According to r2SCAN with HSE06 band edges, Ga vacancy in BaNdGaO4 [P212121] (remark: further charges may be stable; 4f levels left out) has a triple acceptor level (-2/-3) above Ev of 1.87 eV and a triple acceptor level (-2/-3) below Ec of 3.61 eV.

According to r2SCAN+rVV10, La6Te3SeS2 [C2/m, monoclinic] has a mean Bader basin volume V_Bader of La of 24.0 Å³, a mean Bader basin volume V_Bader of Te of 41.5 Å³, a mean Bader basin volume V_Bader of Se of 32.1 Å³ and a mean Bader basin volume V_Bader of S of 28.8 Å³.

According to r2SCAN+rVV10, schuetteite (Hg3O6S) [P3121, trigonal] has an E_form of -0.93 eV per atom. Experimentally, it has a formation enthalpy of -932.4 kJ/mol (schuetteite, 298.15 K).

According to r2SCAN+U and HSE06, WMgF6 [R-3, rhombohedral] has an ε(0) of 5.0.

At the r2SCAN shifted to the HSE06 gap with spin–orbit coupling level, LaPb2NaSe4 [P2/m, monoclinic] shows a calculated absorption onset relative to the band gap of 0.25 eV, a direct-transition absorption onset at α = 10 × 10⁴ cm⁻¹ of 2.48 eV, an α at 589 nm (direct transitions only) of 4.0 per μm and an ideal PCE at 0.5 μm absorber thickness (direct transitions only) of 24.3 %.

According to r2SCAN+rVV10, Hf3Sn2SSe9 [P3m1] has a harmonic average of the effective mass of holes over crystal directions of 0.303 m_0.

According to r2SCAN+U, Ba2La3Cu2CmO10 [Amm2] has a mean Bader basin volume V_Bader of Ba of 23.4 Å³, a mean Bader basin volume V_Bader of La of 17.2 Å³, a mean Bader basin volume V_Bader of Cu of 11.8 Å³, a mean Bader volume per curium atom of 16.3 Å³ and a mean Bader basin volume V_Bader of O of 13.2 Å³.

At the r2SCAN+rVV10 level, CdLiK2Cl5 [Cmc21, orthorhombic] shows a phonon contribution to the Helmholtz free energy (T = 50 K) of 28 meV/atom, a phonon contribution to the Helmholtz free energy (T = 100 K) of 23 meV/atom, a phonon contribution to the Helmholtz free energy (T = 200 K) of 1 meV/atom, a phonon contribution to the Helmholtz free energy (T = 298 K) of -33 meV/atom, a phonon contribution to the Helmholtz free energy (T = 600 K) of -178 meV/atom and a phonon contribution to the Helmholtz free energy (T = 1000 K) of -430 meV/atom.